compound & symmetry & theory & remark & result \\
\hline
Hf2Ni2GeSi3 & Pm, no. 6 & SevenNet-l3i5 (machine-learned potential) & doubtful: it relaxed to a cell whose proportions differ from the given one's by over 8% & Hill shear modulus 40.98 GPa; E_VRH 111.8 GPa \\
ScNi2CuZn2 & P6/mmm & r²SCAN & - & compression modulus 133 GPa \\